DFT results

Calculations on SrCaN4 (space group P4/mmm) with r²SCAN yield a spin polarization P of the electric current (P < 0 for minority spin) of 67 %, a smallest unscreened plasma frequency for any polarisation direction of 0.52 eV, a largest principal plasma frequency of 1.03 eV, a product of bulk resistivity and electron mean free path of 239.1 10⁻¹⁶ Ω m², a resistivity times electron mean free path along the axis where the product is smallest of 144.9 10⁻¹⁶ Ω m² and a ρλ along the worst axis of 354.2 10⁻¹⁶ Ω m².